CuLa3GeSe7 [P63, No. 173] by MS2 -> unit-cell volume (Z = 2) 612.5 Å³, volume per atom 25.52 Å³
SnTlIn2Ti12 [P-6m2, No. 187] by DFT (PBEsol) -> unit-cell volume 279.4 Å³, number of formula units Z 1
dibismuth tritelluride [R-3m, No. 166] by r2SCAN+rVV10 -> unit-cell volume (hexagonal axes, 15 atoms) 571.6 Å³, volume per atom 38.11 Å³
Cd5S3Se2 [Cm, No. 8] by PET-MAD-S 1.6+D3(BJ) (machine-learned potential) -> unit-cell volume 525.1 Å³, number of formula units Z 2
GeSc2SeTe3 [Imm2, No. 44] by DFT (PBEsol) -> unit-cell volume 372.6 Å³, number of formula units Z 2
Zn4P2Sb3As3 [P1] by r2SCAN meta-GGA -> unit-cell volume (12 atoms) 292.1 Å³
K5As4 [P21, No. 4] by r2SCAN+rVV10 -> unit-cell volume (Z = 6) 1920 Å³, volume per atom 35.56 Å³
CsMoF4 [C2] by r2SCAN meta-GGA -> unit-cell volume (Z = 4) 502.1 Å³, volume per atom 20.92 Å³
WC-type molybdenum monophosphide by MS2 -> unit-cell volume (2 atoms) 28.74 Å³
FeTaO4 [P2/c] by r2SCAN+U -> unit-cell volume 131.3 Å³, number of formula units Z 2
Ge3C [P-6m2] by DFT (PBEsol) -> unit-cell volume 139.0 Å³, number of formula units Z 2
GaSb3STe5 [R3m, No. 160] by rVV10 -> unit-cell volume (hexagonal axes) 929.6 Å³, number of atoms in the cell 30
MnCuIO6 [P42nm, No. 102] by r2SCAN meta-GGA -> unit-cell volume (18 atoms) 193.5 Å³, volume per atom 10.75 Å³
Ga5Pb3 [C222, No. 21] by r2SCAN meta-GGA -> unit-cell volume (Z = 2) 382.8 Å³
HgCdTe2 [P-4m2, No. 115] by r2SCAN meta-GGA -> unit-cell volume (4 atoms) 141.0 Å³
CaLaSe2 [P4/mmm] by DFT-LDA -> unit-cell volume 103.0 Å³, number of formula units Z 1
iron trialuminide [P42/mnm, No. 136] by PET-OMat-S (machine-learned potential) -> unit-cell volume (Z = 4) 250.7 Å³, volume per atom 15.67 Å³
Ga4SbAs3 [P-43m, No. 215] by GFN1-xTB (tight binding) -> unit-cell volume 202.5 Å³, number of atoms in the cell 8
Sc3Al5 [Cmmm, No. 65] by HSE06 hybrid DFT -> unit-cell volume (16 atoms) 296.5 Å³, volume per atom 18.53 Å³
Ga3P2Sb [P3m1, No. 156] by PET-OMAD-S (machine-learned potential) -> unit-cell volume (6 atoms) 136.0 Å³
Cd2HgO3 [Cc] by SevenNet-0+D3(BJ) (machine-learned potential) -> unit-cell volume (Z = 4) 339.2 Å³
PtPd7Mo [Imm2, No. 44] by EAM (force field) -> unit-cell volume 269.6 Å³, number of formula units Z 2, volume per atom 14.98 Å³
LiCuAl2S4 [I-4] by PET-MAD-S 1.6 (machine-learned potential) -> unit-cell volume 303.8 Å³, number of atoms in the cell 16, volume per atom 18.99 Å³
LaSrRbI6 [P312, No. 149] by r2SCAN+rVV10 -> unit-cell volume 468.1 Å³, number of formula units Z 1, volume per atom 52.01 Å³
ZnSb2 [Pna21, No. 33] by r2SCAN+rVV10 -> unit-cell volume 367.7 Å³, number of atoms in the cell 12
SnHfTl4F12 [P-3m1, No. 164] by DFT-LDA -> unit-cell volume (18 atoms) 280.5 Å³
AlZnTi4C2 [P-6m2, No. 187] by r2SCAN meta-GGA -> unit-cell volume 110.2 Å³, number of atoms in the cell 8
CuMnTi2 [P4/mmm, No. 123] by r2SCAN meta-GGA -> unit-cell volume 54.44 Å³, number of formula units Z 1
Ga4YN5 [Cmc21, No. 36] by r2SCAN meta-GGA -> unit-cell volume (Z = 4) 498.8 Å³, volume per atom 12.47 Å³
Al2Zr2GeO12B2 [C2, No. 5] by r2SCAN meta-GGA -> unit-cell volume (Z = 2) 369.4 Å³
Rh5NiTa2 [Pbam, No. 55] by r2SCAN meta-GGA -> unit-cell volume 225.1 Å³, number of atoms in the cell 16
InPS4 [I-4, No. 82] by DFT-LDA -> unit-cell volume 269.7 Å³, number of atoms in the cell 12